Simulation summary

According to PBEsol, CaB2C2 (I4/mcm, #140) has a PBEsol orientation-averaged coefficient of linear thermal expansion α at 300 K in the full quasiharmonic approximation of 8.1 ×10⁻⁶ K⁻¹ and a PBEsol percentage of the other modes' thermal expansion cancelled at 300 K by phonons that stiffen on expansion of 2 %.
According to PBEsol, HgZnTe2 (mercury zinc telluride) (I-42d, #122) has a PBEsol orientation-averaged coefficient of linear thermal expansion α at 300 K in the full quasiharmonic approximation of 8.0 ×10⁻⁶ K⁻¹ and a PBEsol percentage of the other modes' thermal expansion cancelled at 300 K by phonons that stiffen on expansion of 29 %.
At the PBEsol, fully quasi-harmonic level, La2Al2I (lanthanum aluminum iodide) (P63/mmc, #194) shows a PBEsol orientation-averaged coefficient of linear thermal expansion α at 300 K in the full quasiharmonic approximation of 13.9 ×10⁻⁶ K⁻¹.
When ThC (Fm-3m) is measured, the linear thermal expansion coefficient is 6.48 10⁻⁶/K (rock salt). According to PBEsol, NaCl-type ThC has a PBEsol orientation-averaged coefficient of linear thermal expansion α at 300 K in the full quasiharmonic approximation of 7.4 ×10⁻⁶ K⁻¹, a PBEsol percentage of the other modes' thermal expansion cancelled at 300 K by phonons that stiffen on expansion of 0.0 % and a mismatch in average coefficient of linear thermal expansion (CLTE) between 300 and 1000 K against a reference of 8 × 10⁻⁶/K (PBEsol) of 0.5 ×10⁻⁶ K⁻¹.
According to PBEsol, Yb2Ge (ytterbium germanide) (Fm-3m, #225) has a PBEsol orientation-averaged coefficient of linear thermal expansion α at 300 K in the full quasiharmonic approximation of 13.5 ×10⁻⁶ K⁻¹, a PBEsol percentage of the other modes' thermal expansion cancelled at 300 K by phonons that stiffen on expansion of 0.0 % and a (∂T/∂P)_S at 300 K from PBEsol of 7.5 K/GPa.
According to PBEsol, fully quasi-harmonic, the Li-Mg-Ga-Al compound Li4Mg2GaAl (P-4m2, #115) has a PBEsol orientation-averaged coefficient of linear thermal expansion α at 300 K in the full quasiharmonic approximation of 30.2 ×10⁻⁶ K⁻¹.
According to PBEsol, fully quasi-harmonic, Ti2CH (P3m1, #156) has a PBEsol orientation-averaged coefficient of linear thermal expansion α at 300 K in the full quasiharmonic approximation of 5.5 ×10⁻⁶ K⁻¹.
At the PBEsol level, Zr3Ta2Ir3N (zirconium tantalum iridium nitride) (P63/mcm, #193) shows a PBEsol orientation-averaged coefficient of linear thermal expansion α at 300 K in the full quasiharmonic approximation of 7.1 ×10⁻⁶ K⁻¹ and a PBEsol percentage of the other modes' thermal expansion cancelled at 300 K by phonons that stiffen on expansion of 0.0 %.
According to PBEsol, SrOsRhP2 (strontium osmium rhodium phosphide) (P3221, #154) has a PBEsol orientation-averaged coefficient of linear thermal expansion α at 300 K in the full quasiharmonic approximation of 7.2 ×10⁻⁶ K⁻¹ and a PBEsol percentage of the other modes' thermal expansion cancelled at 300 K by phonons that stiffen on expansion of 0.0 %.
According to PBEsol, the Na-Er-Hg compound NaEr2Hg6 (P6/mmm, #191) has a PBEsol orientation-averaged coefficient of linear thermal expansion α at 300 K in the full quasiharmonic approximation of 35.0 ×10⁻⁶ K⁻¹ and a PBEsol percentage of the other modes' thermal expansion cancelled at 300 K by phonons that stiffen on expansion of 0.0 %.
According to PBEsol, LuPa2Sc2Pt5 (Cmcm) has a PBEsol orientation-averaged coefficient of linear thermal expansion α at 300 K in the full quasiharmonic approximation of 9.0 ×10⁻⁶ K⁻¹ and a PBEsol percentage of the other modes' thermal expansion cancelled at 300 K by phonons that stiffen on expansion of 6 %.
According to PBEsol, Mg2NCl (R-3m) has a PBEsol orientation-averaged coefficient of linear thermal expansion α at 300 K in the full quasiharmonic approximation of 18.9 ×10⁻⁶ K⁻¹ and a PBEsol percentage of the other modes' thermal expansion cancelled at 300 K by phonons that stiffen on expansion of 0.0 %.
According to PBEsol, Tm2AlGe2 (thulium aluminum germanide) (P4/mbm, #127) has a PBEsol orientation-averaged coefficient of linear thermal expansion α at 300 K in the full quasiharmonic approximation of 16.1 ×10⁻⁶ K⁻¹.
According to PBEsol, the Mg-Zr-Hg compound Mg3ZrHg5 (I4mm, #107) has a PBEsol orientation-averaged coefficient of linear thermal expansion α at 300 K in the full quasiharmonic approximation of 26.9 ×10⁻⁶ K⁻¹ and a PBEsol percentage of the other modes' thermal expansion cancelled at 300 K by phonons that stiffen on expansion of 0.0 %.
According to PBEsol, Mg2Zn2Mo5N9 (magnesium zinc molybdenum nitride) (R3m, #160) has a PBEsol orientation-averaged coefficient of linear thermal expansion α at 300 K in the full quasiharmonic approximation of 6.2 ×10⁻⁶ K⁻¹ and a PBEsol percentage of the other modes' thermal expansion cancelled at 300 K by phonons that stiffen on expansion of 0.0 %.
At the PBEsol, fully quasi-harmonic level, NaBaOs4P4 (sodium barium osmium phosphide) (Cmmm, #65) shows a PBEsol orientation-averaged coefficient of linear thermal expansion α at 300 K in the full quasiharmonic approximation of 14.8 ×10⁻⁶ K⁻¹.
At the PBEsol level, Ga3Si5P2 (R3m, #160) shows a PBEsol orientation-averaged coefficient of linear thermal expansion α at 300 K in the full quasiharmonic approximation of 2.6 ×10⁻⁶ K⁻¹ and a PBEsol percentage of the other modes' thermal expansion cancelled at 300 K by phonons that stiffen on expansion of 51 %.